Calculated properties

Compound & Space group & Method & Result \\
\hline
monoclinic Li₄TlSbO₆ & C2/m & hybrid DFT (HSE06) & calculated smallest valence-to-conduction band separation at the same k-point 3.15 eV; bandgap calculated with spin–orbit coupling (SOC) 2.80 eV; calculated minimum vertical band gap in the presence of SOC 3.14 eV \\
orthorhombic Sr₃SiP₄ & Pnma & hybrid DFT (HSE06) & calculated smallest valence-to-conduction band separation at the same k-point 1.97 eV; bandgap calculated with spin–orbit coupling (SOC) 1.95 eV \\
triclinic C₁₃H₁₅ClO₇ & P1 & hybrid DFT (HSE06) & calculated smallest valence-to-conduction band separation at the same k-point 3.33 eV; bandgap calculated with spin–orbit coupling (SOC) 3.14 eV \\
orthorhombic CsK₂BSe₃ & Pmmn & r2SCAN+rVV10 & calculated smallest valence-to-conduction band separation at the same k-point 2.79 eV \\
monoclinic KEu₂I₅ & P2₁/c & hybrid DFT (HSE06) & calculated smallest valence-to-conduction band separation at the same k-point 3.48 eV; bandgap calculated with spin–orbit coupling (SOC) 3.16 eV \\
orthorhombic Cd₂UOsO₈ & Cmmm & hybrid DFT (HSE06) & calculated smallest valence-to-conduction band separation at the same k-point 1.55 eV; bandgap calculated with spin–orbit coupling (SOC) 1.44 eV; calculated minimum vertical band gap in the presence of SOC 1.58 eV \\
orthorhombic K₂Co₂F₇ & Ama2 & hybrid DFT (HSE06) & calculated smallest valence-to-conduction band separation at the same k-point 1.96 eV \\
orthorhombic Na₁₁La₃H₈O₆ & Cmmm & hybrid DFT (HSE06) & calculated smallest valence-to-conduction band separation at the same k-point 4.65 eV; density 3.11 g cm⁻³ \\